We ran GGA-PBEsol on Zn4Hg3CdTe8 (space group P3m1) and found that its unit cell volume is 497.5 Å³, its number of formula units Z is 1 and its volume per atom is 31.10 Å³.
When GaAg4Y (space group F-43m) is calculated with SevenNet-l3i5 (machine-learned potential), the conventional cell volume (24 atoms) is 492.2 Å³.
We ran MACE-MPA-0 (machine-learned potential) on half-Heusler InLiSi and found that its unit cell volume is 244.6 Å³ and its number of formula units Z is 4.
When NiAuRb2F6 (space group Fm-3m) is calculated with r2SCAN meta-GGA, the conventional cell volume (40 atoms) is 611.0 Å³.
We ran BEEF-vdW on Al6NbTa (space group P4/mmm) and found that its cell volume V is 135.3 Å³ and its number of formula units Z is 1.
When CuBaSeF (space group P4/nmm) is calculated with PET-MAD-S 1.6 (machine-learned potential), the conventional cell volume is 163.3 Å³ and the number of atoms in the cell is 8.
We ran PET-MAD-S 1.6+D3(BJ) (machine-learned potential) on BiSb3Se3Te3 (space group Cm) and found that its unit cell volume is 606.6 Å³ and its number of atoms in the cell is 20.
We ran r2SCAN+rVV10 on BeCd3Te4 (space group P6_3mc) and found that its volume of the unit cell is 497.9 Å³ and its number of atoms in the cell is 16.
When B3P2N (space group P3m1) is calculated with r2SCAN meta-GGA, the unit cell volume is 117.1 Å³ and the number of atoms in the cell is 12.
When CrS2 (space group P-3m1) is calculated with r2SCAN+rVV10, the unit cell volume (3 atoms) is 51.69 Å³.
When ZnSb2 (space group I4_1/amd) is calculated with r2SCAN+rVV10, the cell volume V (Z = 4) is 358.7 Å³.
When LiCsTeBr4Cl2 (space group C2) is calculated with BLYP+D3(BJ), the conventional cell volume is 634.7 Å³, the number of atoms in the cell is 18 and the volume per atom is 35.26 Å³.